Calculated properties

| crystal | symmetry | case | observed | theory | result |
|---|---|---|---|---|---|
| Hf2N2S | #71 | - | - | r2SCAN meta-GGA | percent change in lattice parameter a per 1% change in volume 0.28; Δb/b (%) per 1% ΔV/V 0.25; % change in c per 1% change in cell volume 0.47 |
| Ta3Mo | P21/m | - | - | r2SCAN meta-GGA | real dielectric function ε1(633 nm) -0.30; ε″(633 nm) 19 |
| Br4Cl2Fr2Se | #139 | - | - | r2SCAN+rVV10 | electric field gradient (EFG) Vzz at francium nuclei -2.23 ×10²¹ V/m²; francium electric field gradient (EFG) asymmetry parameter 0.00; electric field gradient (EFG) Vzz at selenium nuclei 8.63 ×10²¹ V/m²; selenium electric field gradient (EFG) asymmetry parameter 0.00; electric field gradient (EFG) Vzz at bromine nuclei 48.1 ×10²¹ V/m²; bromine electric field gradient (EFG) asymmetry parameter 0.03 |
| Cl5Fr2Pd | #123 | - | - | r2SCAN+rVV10 | vibrational free energy F_vib at T = 50 K 24 meV atom⁻¹; vibrational free energy F_vib at T = 100 K 17 meV atom⁻¹; vibrational free energy F_vib at T = 200 K -11 meV atom⁻¹; vibrational free energy F_vib at T = 298 K -49 meV atom⁻¹; vibrational free energy F_vib at T = 600 K -210 meV atom⁻¹; vibrational free energy F_vib at T = 1000 K -484 meV atom⁻¹ |
| MgIr7 | Fm-3m | - | - | r2SCAN meta-GGA | n(Ir 5d) per atom summed over filled states 7.9; centre of gravity of the occupied Ir 5d states with respect to the Fermi energy -3.52 eV |
| PrAs | Fm-3m | - | a = 6.01 Å (NaCl type, 298 K) | r2SCAN meta-GGA | lattice constant a 6.090 Å |
| Ag2In3Sc3 | #189 | - | - | r2SCAN meta-GGA | (ρλ)_max (worst transport axis) 23.7 ×10⁻¹⁶ Ω m² |
| Ir2NbW | #47 | - | - | r2SCAN meta-GGA | absorptive part of the interband relative permittivity at 3 eV 24; absorptive part of the interband relative permittivity at 5 eV 15 |
| YPd5Al2 | I4/mmm | (101) surface, ending in Pd over Al, Pd and Y | - | r2SCAN meta-GGA | vacuum work function 4.32 eV |
| NiAs-type BiRh | - | - | - | PBEsol + spin-orbit coupling | plasma frequency 5.7 eV; RMS Fermi speed 0.61 ×10⁶ m/s; density of states at the Fermi level for both spins 0.68 per eV per atom; λe-ph 0.90; transport EPC parameter 0.91; phonon energy at 50% of the integrated transport EPC strength λtr 7.5 meV |
| BaHgO2 | P6322 | - | - | r2SCAN meta-GGA | me* (∥ ab) 0.80 m₀; electron effective mass along [001] 0.38 m₀ |
| Bi3Ni2 | #167 | - | - | r2SCAN meta-GGA | L* 83; a* 1; yellowness (b*) -2; chroma C* 2 |
| Mn2O6Pd | #162 | 300 K | - | r2SCAN+U+rVV10 | third-order force as a percentage of the second-order force for classical thermal displacements 13; percent of heat-carrying phonon scattering due to four-phonon processes 4; percentage of κ_lat carried by phonon coherences 0.00 |
| Co4GaTi | #216 | - | - | r2SCAN meta-GGA | L* 81; a* 3; yellowness (b*) 2; chroma C* 3 |
| Co5MnSe8 | #216 | - | - | r2SCAN meta-GGA | modulus of rigidity (G) 43.6 GPa; elastic modulus (E) 112 GPa; Poisson's ratio 0.29; crystallographic density Dx 6.36 g/cm³; B 88.3 GPa; universal anisotropy factor AU 0.12 |
| Cs2NpSe3 | C2/m | - | - | r2SCAN+rVV10 | mean energy of the filled selenium 4p states measured from the valence band edge -1.39 eV |